First-principles data

Task: estimate the PET-OMat-S+D3(BJ) (machine-learned potential) result for CuZnGaSe3 (Cm, No. 8).
Answer: unit cell volume 264.7 Å³ and number of formula units Z 2